Computed values

[HSE06] CaLuTiO4F (#62): magnetic moment = 0.00 μB per formula unit
[r2SCAN] K2Tl2V2O7 (#164): total spin moment = 0.00 μB/formula unit
[PBE] CsGaSe2 (I-42d): magnetic moment = 0.00 μB per formula unit
[PBEsol] Mn2ZnC (#166): total spin moment per formula unit = 3.73 μB
[HSEsol] Hf2SnV2Se10 (#164) (remark: another spin order may be lower): total magnetic moment = 2.00 μB per formula unit
[MVS] NbVPt6 (#123): magnetic moment per formula unit = 2.22 μB
[r2SCAN] TlCuMnS2 (#119): magnetic moment per formula unit = 0.00 μB
[r2SCAN+U] Li3CrO4 (lithium chromate(V)) (#13): magnetic moment = 1.00 μB/formula unit